DFT (r2SCAN) gives copper nickel sulfide (CuNi4S8) (#216) an electric field gradient V_zz at Cu of 0.00 ×10²¹ V/m², an electric field gradient V_zz at Ni of -1.20 ×10²¹ V/m², a Ni quadrupolar asymmetry parameter η_Q of 0.00, a magnitude of the Ni quadrupole coupling constant of 4.71 MHz and a frequency of the uppermost Ni NQR line of 2.36 MHz.

DFT (r2SCAN) predicts that the Mg-Rh-Ag compound Mg6Rh2Ag (#136) has a closest Mg–Ag contact distance of 2.70 Å and a closest Mg–Rh contact distance of 2.80 Å.

DFT (r2SCAN) gives the Ba-Mg-Pt-Zn compound Ba2MgPt4Zn3 (#115) a number of 5p electrons per barium atom in filled states of 6.0, a normalized first moment of the occupied Ba 5p projected density of states about E_F of -13.43 eV, a number of 5d electrons per platinum atom in filled states of 9.4, a normalized first moment of the occupied Pt 5d projected density of states about E_F of -3.06 eV, a number of 3d electrons per zinc atom in filled states of 10 and a normalized first moment of the occupied Zn 3d projected density of states about E_F of -7.28 eV.

DFT (r2SCAN) predicts that gallium zirconium nitride (GaZr3N2) (#194) has an electric field gradient V_zz at Ga of -15.6 ×10²¹ V/m², a Ga quadrupolar asymmetry parameter η_Q of 0.00, a magnitude of the Ga quadrupole coupling constant of 64.5 MHz, a frequency of the uppermost Ga NQR line of 32.3 MHz, an electric field gradient V_zz at N of -0.30 ×10²¹ V/m² and a N quadrupolar asymmetry parameter η_Q of 0.00.

r2SCAN+rVV10 gives rubidium indium neptunium sulfide (Rb3InNp2S6) (#12) a formation energy relative to the convex hull of 50 meV/atom, an E_coh of 4.41 eV per atom, a density of 5.19 g/cm^3 and a ΔE_f with SOC of -1.567 eV per atom.

DFT (r2SCAN) gives Nb5B2P (I4/mcm) a d_NN(B–B) of 1.99 Å, a closest Nb–B contact distance of 2.40 Å and a closest Nb–P contact distance of 2.63 Å.

r2SCAN+rVV10 gives cesium rubidium zinc bromide (CsRbZnBr4) (#11) a Zn rms displacement from equilibrium along a, ⟨u_a²⟩^(1/2), at 298 K of 0.170 Å, a u_rms(Zn) along b at 298 K of 0.173 Å, a r.m.s. amplitude of thermal vibration of Zn along the c-axis at T = 298 K of 0.157 Å, a Br rms displacement from equilibrium along a, ⟨u_a²⟩^(1/2), at 298 K of 0.194 Å, a u_rms(Br) along b at 298 K of 0.221 Å and a r.m.s. amplitude of thermal vibration of Br along the c-axis at T = 298 K of 0.181 Å.

r2SCAN+rVV10 with HSE06 band edges gives monolayer SbI3 stacked on monolayer MoSi2N4 a CBO (SbI3 − MoSi2N4) of -0.452 eV.